{"formula": "cubic Mg₃NiO₄", "sg": "Pm-3m, #221", "xc": "Boltzmann equation in the hybrid HSE06", "remark": "without scattering by spins", "max/min LTC anisotropy at 300 K (DFT-HSE06 + BTE)": 1.00, "orientation-averaged phonon thermal conductivity at 300 K calculated with the HSE06 hybrid functional [W/(m·K)]": 37.7}